DFT results

With r2SCAN+rVV10, we obtain for Ga₂SiO₅ [No. 62] a calculated direct band gap of 4.33 eV. With HSE06 hybrid DFT, we obtain for the hydrogen interstitial (Hᵢ) in Cd₄TeSe₃ [No. 215] a trap level Et − Ev (+1/0) of 1.41 eV and a trap depth Ec − Et (+1/0) of 0.01 eV. With r2SCAN+rVV10, we obtain for W₂TeSe₃ [No. 156] an occupation n_4p per Se atom of 4.3 and a centre of gravity of the occupied Se 4p states with respect to the top of the valence band of -3.82 eV. With r2SCAN meta-GGA, we obtain for CrFeRh2 [I-4m2] a ΔHf of -0.12 eV/atom. Calculations on an oxygen atom occupying a sulfur lattice site (OS) in Rb₂S₂ [No. 189] (site 2e at 0 0 0.32) with r2SCAN+rVV10 with HSE06 band edges yield a ZPL (e⁻ capture at q = +1) of 1.78 eV, a relaxation energy for electron capture in charge state +1 of 0.73 eV, an avg. phonon energy (e⁻ capture at q = +1) of 51 meV, a classical barrier for nonradiative electron capture in the +1 charge state of 0.38 eV, an emission peak energy for radiative electron capture in charge state +1 of 1.05 eV and a free-to-bound emission linewidth at room temperature (electron capture in charge state +1) of 0.52 eV. Calculations on GeV₂I₆ [No. 12] with r2SCAN+U+rVV10 yield a magnetic moment on the vanadium atom of 2.71 μB. Calculations on MgCu2Zn3O6 [P31m] with MN15-L yield a net magnetization of 0.17 μB per atom. With r2SCAN meta-GGA, we obtain for In₂NpSbO₈ [No. 65] a c-axis hole mass mh,c of 16 m₀ and a hole mass along the a-axis of 20 m₀. Calculations on BaCuAgVS₄ [No. 5] with HSE06 hybrid DFT (remark: doubtful: the cell and its end members may not have kept one structure) yield an enthalpy of mixing ΔH_mix from the I222 end members BaAg₂VS₄ and BaCu₂VS₄ of 1.291 meV atom⁻¹. Calculations on ZnNi₂O₄ [No. 88] with r2SCAN meta-GGA yield a compression modulus of 199 GPa. Calculations on NdSbO₄ [No. 14] with HSE06 hybrid DFT (remark: 4f levels left out) yield a calculated direct band gap of 4.31 eV and a calculated band gap including spin-orbit coupling of 4.27 eV. Calculations on CaScSb [No. 139] with r2SCAN+rVV10 yield a bare intraband plasma frequency ħω_p of 2.40 eV, a minimum unscreened plasma energy over polarizations of 1.16 eV, a lowest plasmon energy of 13.46 eV, a solar absorptance of an opaque sample of 65 %, a luminous transmittance of a 10 nm thick film of 49 % and a spectral width of the indefinite-permittivity range of 0.09 eV. With r2SCAN with HSE06 band edges, we obtain for a magnesium atom occupying a dysprosium lattice site (MgDy) in rhombohedral DyOF (remark: further charges may be stable) a N_unpaired (excluding 4f, q = 0) of 1 and a N_unpaired (excluding 4f, q = -1) of 0.00. Calculations on BaMgAu4Zn2 [R-3m] with r2SCAN meta-GGA yield a single-crystal elastic constant C11 of 108 GPa, a single-crystal elastic constant C12 of 57.2 GPa, a single-crystal elastic constant C13 of 41.3 GPa, a single-crystal elastic constant C33 of 77.6 GPa, a single-crystal elastic constant C44 of 19.5 GPa and a single-crystal elastic constant C14 of -12.8 GPa. With r2SCAN meta-GGA, we obtain for vacancy-ordered double perovskite Cs₂SnI₆ a highest vibrational frequency at Γ including longitudinal-transverse optical splitting of 173 cm^-1. With r2SCAN meta-GGA, we obtain for Ti₃Ta₃Si₄ [No. 38] a compression modulus of 189 GPa. With r2SCAN meta-GGA, we obtain for CaIn₈ [No. 139] (remark: elastically unstable) a density of 6.71 g/cc. With SevenNet-l3i5 (machine-learned potential), we obtain for La₂Co₄SiGe₃ [No. 38] a compression modulus of 111 GPa. Calculations on InZr4Te8 [R-3m] with Ziman's formula (on r2SCAN's electron-phonon coupling, with PBEsol's spin-orbit correction) yield a (1/ρ)(dρ/dT) of the phonon-limited resistivity at room temperature in r2SCAN with any SOC correction of 0.346 % per K. With r2SCAN meta-GGA, we obtain for Y₄CNSe₂ [No. 10] a cell parameter a of 6.438 Å, a lattice parameter b of 3.722 Å and a c of 6.850 Å. With r2SCAN+rVV10, we obtain for C21H15ClO2S [P-1] a nearest-neighbour bond length d(C–H) of 1.08 Å, a nearest-neighbour bond length d(C–O) of 1.36 Å, a nearest-neighbour C–C distance of 1.38 Å, a nearest-neighbour bond length d(O–S) of 1.49 Å and a nearest-neighbour bond length d(C–Cl) of 1.74 Å. With r2SCAN+U, we obtain for Ca₂Mo₃O₈ [No. 2] a valence-band effective DOS at room temperature of 2.4e+20 cm⁻³, a spacing between the uppermost valence band and the next one of like spin of 0.07 eV and an energy offset to the valence-band maximum of the other spin channel of 0.19 eV. With PBEsol+DMFT at 600 K with a fixed double counting, we obtain for HfMoMn₄ [No. 216] (double counting: fixed, bands: pbesol, kelvin: 600) a relative DMFT spectral weight of the magnetic ions at the poorer gap edge (taken as 0 for no gap or a gap set by a wide band) of 0.00 %. With DFT-LDA, we obtain for HfPd₂In [No. 123] a V/N of 17.2 Å3/atom.